Computed values

r2SCAN predicts that ThScAu2InSn in P-4m2 has a fully quasi-harmonic mean linear thermal expansivity at T = 300 K computed with r2SCAN of 10.6 ×10⁻⁶ K⁻¹ and a degree of cancellation of the positive thermal expansivity contribution by negative-γ phonon modes at T = 300 K (r2SCAN meta-GGA) of 0.00 %.

r2SCAN predicts that CuNaSr in P-3m1, No. 164 has a fully quasi-harmonic mean linear thermal expansivity at T = 300 K computed with r2SCAN of 29.3 ×10⁻⁶ K⁻¹, a r²SCAN coefficient of thermal expansion along the direction of lowest expansion at 300 K of 24.1 ×10⁻⁶ K⁻¹ and a largest principal thermal expansion coefficient at 300 K calculated with r2SCAN of 29.6 ×10⁻⁶ K⁻¹.

r2SCAN predicts that OV in Pmmn, No. 59 has a fully quasi-harmonic mean linear thermal expansivity at T = 300 K computed with r2SCAN of 8.4 ×10⁻⁶ K⁻¹ and a degree of cancellation of the positive thermal expansivity contribution by negative-γ phonon modes at T = 300 K (r2SCAN meta-GGA) of 1 %.

r2SCAN predicts that O8Ta2Zn3 in C2/c, No. 15 has a fully quasi-harmonic mean linear thermal expansivity at T = 300 K computed with r2SCAN of 6.9 ×10⁻⁶ K⁻¹, a degree of cancellation of the positive thermal expansivity contribution by negative-γ phonon modes at T = 300 K (r2SCAN meta-GGA) of 0.00 % and a thermoelastic relaxation strength at 300 K (r2SCAN) of 6.17 parts per thousand.